Compound; Space group; System; Functional; Remark; Result
Y2PdGa; P21/m; -; DFT-r2SCAN; -; elastic constant C46 3.4 GPa
PdCuAu2; Fm-3m; -; DFT-r2SCAN; -; D(E_F) with spin-orbit interaction 0.30 per eV per atom
N3VZn2; Cmc21, #36; vanadium-on-zinc antisite, in equilibrium with the host's decomposition products; r²SCAN with HSE06 band edges; further charges may be stable; formation energy for E_F in the middle of the band gap 0.28 eV
AlPt8Si8Ti7; F-43m, #216; -; r²SCAN, for its lowest face; -; "γ_s 1.73 J/m^2; workfunction ϕ 4.37 eV"
B2 CuGd; -; -; DFT-r2SCAN; -; "rigidity modulus 35.0 GPa; E 90.2 GPa; Poisson's ratio σ 0.29; ρ 8.63 g/cc; modulus of hydrostatic compression 71.4 GPa; Ranganathan–Ostoja-Starzewski anisotropy index 0.00"
scheelite-type GdO4V; -; -; DFT-r2SCAN; -; "mean on-site interatomic force constant (IFC) for Gd 186 N/m; mean on-site interatomic force constant (IFC) for V 728 N/m; mean on-site interatomic force constant (IFC) for O 229 N/m"
As5B2In3; Imm2, #44; -; DFT-HSE06; -; computed band gap 0.57 eV
amorphous Si71Li29 oxide; -; -; DFT-r2SCAN; a learned potential made the glass; zero-frequency dielectric constant 5.475
BaGdCuTe3; Cmcm; at 300 K; r²SCAN+rVV10; -; "phonon thermal conductivity 1.5 W/m·K; isotopically pure κ_ph 1.6 W/m·K; polycrystalline lattice thermal conductivity (100 nm grain size) 1.2 W/m·K; thermal diffusivity α (lattice only) 1.2 mm²/s; C_V/V 1.30 MJ/(m³ K); anharmonic phonon linewidth as a percentage of phonon frequency (weighted by heat capacity) 2.4"
Mg2Pd2Sn2Sr; R-3m, #166; -; DFT-r2SCAN; -; "rigidity modulus 25.7 GPa; E 67.5 GPa; Poisson's ratio σ 0.31; ρ 6.08 g/cc; modulus of hydrostatic compression 57.4 GPa; Ranganathan–Ostoja-Starzewski anisotropy index 3.5"
NaLiAs2S4; P1; -; DFT-r2SCAN; -; "elastic constant C44 7.6 GPa; elastic constant C55 9.9 GPa; elastic constant C66 9.5 GPa; elastic constant C14 -0.4 GPa; elastic constant C15 3.2 GPa; elastic constant C16 0.4 GPa"
O6TeTiZn; P-31c, #163; -; r²SCAN shifted to the HSE06 gap; -; "index of refraction at 589 nm for light polarized perpendicular to the c-axis 2.21; refractive index n_c at 589 nm 2.04"
GaNb4Ni; P4/mcc, #124; -; DFT-r2SCAN; -; bulk modulus K 186 GPa
AuC4K3N4; R3c, #161; -; r²SCAN+SOC; -; average volume per atom 20.0 Å^3/atom
Ag2BaIn2; P4/nmm, #129; (100)-oriented surface, 4.8 Å thin film; WC; doubtful: the cells may differ in a second way, such as a distortion that only some of them made, so their differences needn't come from the stated change; workfunction 3.16 eV
Co2MnSi(111) deposited on CaF2(111); -; -; r²SCAN+rVV10; this method failed a lab check: work of separation; work of separation W_sep 1.10 J/m^2
NaHgF4; C2/m; -; r²SCAN with spin–orbit coupling; -; "orbital moment μ_L of Hg for spins parallel to [−0.03 0 1] 0.074 μ_B; orbital moment μ_L of Hg for spins parallel to [1 0 0.44] 0.071 μ_B"
Cd2Pt3; C2/m, #12; -; optB88-vdW; -; average volume per atom 17.2 Å^3/atom
a-Si0.8Hf0.2O2 gate dielectric on InGaAs2; -; -; DFT-r2SCAN; "a learned potential made the glass; this method failed its lab check"; "ρ (insulator) 3.265 g/cc; gate dielectric optical permittivity ε_opt 2.344"
Pd3Y3Zn8; Immm, #71; -; DFT-r2SCAN; -; "orbital-resolved DOS at E_F for Y 4d (eV⁻¹ per Y atom) 0.86; orbital-resolved DOS at E_F for Pd 4d (eV⁻¹ per Pd atom) 0.15; orbital-resolved DOS at E_F for Zn 3d (eV⁻¹ per Zn atom) 0.009"
melt-quenched amorphous silicon zirconium oxynitride (Zr/(Si+Zr) = 0.05, N/(N+O) = 0.23); -; -; r²SCAN+rVV10; "a learned potential made the glass; this method failed its lab check; its conductivities tend to be low"; Allen–Feldman κ at 600 K 1.20 W/m·K
Mg3Pd2Zn; P4/mmm; -; DFT-r2SCAN; -; "interband ε_2 at 3 eV 5.2; interband ε_2 at 5 eV 3.4"
Ba2LuWO6; Fm-3m; -; DFT-r2SCAN; -; formation energy per atom -3.16 eV per atom
MgSi4C4O; R3m; -; HSEsol; -; net magnetization 0.00 μB per atom